Y2Sb in I4/mmm; r2SCAN+rVV10; states at the Fermi level per eV per atom of its element (Y 4d) 1.07; states at the Fermi level per eV per atom of its element (Sb 5s) 0.010; states at the Fermi level per eV per atom of its element (Sb 5p) 0.080
1L-HfS2/1L-GaS; r2SCAN+rVV10 with HSE06 band edges; electron barrier from the lower sheet into the upper -1.339 eV
aluminum nitride (AlN), (Ca_Al–H_i) defect complex; hybrid DFT (HSE06); metastable transition level above valence band (0/-1) 5.51 eV; metastable transition level below conduction band (0/-1) 0.09 eV; metastable transition level above valence band (-1/-2) 2.84 eV; metastable transition level below conduction band (-1/-2) 2.76 eV
6H-perovskite Ru2HoBa3O9; DFT (r2SCAN); rms displacement along one axis at 298 K (Ba) 0.091 Å; rms displacement along one axis at 298 K (Ho) 0.060 Å; rms displacement along one axis at 298 K (Ru) 0.057 Å; rms displacement along one axis at 298 K (O) 0.095 Å
Ni5MgBaP2 in P4/mmm, +1% uniaxial strain parallel to [110]; mBEEF; density of states within about 0.2 eV of the Fermi level 0.620 states/eV per atom
Ag2AuTe2 in C2/m, under biaxial strain of +2.4% in the (010) plane, other dimensions fixed; DFT (PBEsol); mean distance to the nearest neighbour 2.757 Å; shortest distance from Au to its first shell of neighbours 2.708 Å; longest distance from Au to its first shell of neighbours 2.956 Å
ScAgSrTe3 in P21/m; HSE06 with spin–orbit coupling; undoped conductivity over relaxation time (best conducting, 600 K) 0.0022 ×10¹⁸ per Ω m s; undoped conductivity over relaxation time (best conducting, 900 K) 0.054 ×10¹⁸ per Ω m s; undoped conductivity over relaxation time (second, 600 K) 0.0015 ×10¹⁸ per Ω m s; undoped conductivity over relaxation time (second, 900 K) 0.038 ×10¹⁸ per Ω m s; undoped conductivity over relaxation time (third, 600 K) 0.00052 ×10¹⁸ per Ω m s; undoped conductivity over relaxation time (third, 900 K) 0.013 ×10¹⁸ per Ω m s
Ir2Te5 in P-1; r2SCAN+rVV10; net magnetic moment 0.00 μB/atom
Ama2 Sr2SnS4(100)/P63mc CdSe(10-10); r2SCAN+rVV10; work of separation 0.40 J/m²; shortest distance across 2.55 Å; interface dipole -0.97 eV
Ti0.6Ca0.4O1.6 gate dielectric on ML WSe2; DFT (r2SCAN) (remark: a learned potential made the glass; this method failed its lab check); insulator density 3.216 g/cm³; insulator's optical permittivity 3.808
ZnLa2BaS5 in I4/mcm, Dy_La; r2SCAN with HSE06 band edges (remark: 4f levels left out); transition level above valence band (+1/0) 0.13 eV; transition level below conduction band (+1/0) 2.20 eV
SnSr2 in Pnma, In_Sn, Δμ at the growth limit of lowest defect ΔH_f; r2SCAN with HSE06 band edges; formation energy with Fermi level in mid gap 0.15 eV